Simulation summary

Au11 Mn3 [C2/m], (100) face, terminated by 2 Au, with 2 Au and MnAu beneath
functional: r2SCAN
work function: 4.75 eV

Cd4 S3 Se1 [R3m], conduction electrons
functional: r²SCAN with spin–orbit coupling
highest power factor over relaxation time (300 K): 1.5 ×10¹⁰ W/(m K² s)
highest power factor over relaxation time (600 K): 4.1 ×10¹⁰ W/(m K² s)
highest power factor over relaxation time (900 K): 7.3 ×10¹⁰ W/(m K² s)